{"formula": "SnSe(100) (Pnma) with a SrGa4(101) overlayer", "xc": "r2SCAN+rVV10", "shortest film–substrate distance [angstrom]": 2.97, "interface dipole [eV]": -1.33}